tetragonal Ga₃CoTi₄ in P4/mmm, #123 was studied in r2SCAN, where its shear modulus equals 66.1 GPa, its Young's modulus equals 170 GPa, its transverse contraction ratio equals 0.28, its density equals 6.39 g/cc, its B equals 130 GPa and its elastic anisotropy (universal index) equals 0.60.
Within r2SCAN+SOC, p-type carriers in tetragonal Al₂TeO₆ in P4₂/mnm, #136 is found to have a (PF/τ)_max (300 K) of 4.8 ×10¹⁰ W/(m K² s), a (PF/τ)_max (600 K) of 13 ×10¹⁰ W/(m K² s) and a (PF/τ)_max (900 K) of 22 ×10¹⁰ W/(m K² s).
tetragonal Ga₂IrRhBa in P4/nmm, #129 was studied in r2SCAN, where its dNN(Rh–Ga) equals 2.52 Å, its dNN(Ir–Ga) equals 2.55 Å and its dNN(Ba–Rh) equals 3.32 Å.
Within MACE-MPA-0 (machine-learned potential), orthorhombic CuCoNi₄Ru₂ in C222, #21 is found to have a volume per atom of 11.9 Å³/atom.
tetragonal RhCoCaSi₂ in I4̄m2, #119 was studied in r2SCAN, where its heat of formation equals -0.77 eV atom⁻¹.
rhombohedral AlGa₅InAs₇ in R3m, #160 was studied in PET-MAD-S 1.6 (machine-learned potential), where its softest optical mode frequency at q = 0 (negative if unstable) equals 31.22 1/cm.
monoclinic Cu₂AgFrSe₂ in C2/m, #12 was studied in r2SCAN, where its calculated band-gap energy equals 1.86 eV.
Within r2SCAN+rVV10, tetragonal Ru₂SrBaSi₂ in P4mm, #99 is found to have an unscreened Drude plasma energy of 2.01 eV, a lowest bare plasma energy over all polarisations of 1.70 eV, a lowest plasmon energy of 12.10 eV, a solar absorptance αs (opaque) of 58 %, a daylight transmittance of a 10 nm film of 46 % and a width of the hyperbolic frequency range of 0.00 eV.
Within r2SCAN+rVV10, Ca2PuBr6 in R-3 is found to have a conduction-band effective mass parallel to the ab plane of 3.0 m_e and an electron effective mass me* along the c direction of 3.0 m_e.
tetragonal PtCoSi₄ in P4/mmm, #123 (at 9 GPa) was studied in PBEsol, where its volume per atom equals 13.4 Å³/atom.
monoclinic Mo₂SmSbO₉ in C2/c, #15 was studied in r2SCAN, where its K/G equals 1.83, its P-wave velocity VP equals 4.22 km/s, its shear-wave speed cs equals 2.37 km/s, its mean acoustic wave velocity equals 2.64 km/s, its characteristic Debye temperature Θ equals 311 K and its glass limit of κ_lat equals 0.78 W m-1 K-1.
orthorhombic Mo₄W₃ in Fmm2, #42 was studied in EAM (force field) (remark: without LO-TO splitting), where its highest-frequency Γ mode without LO–TO splitting equals 275 1/cm.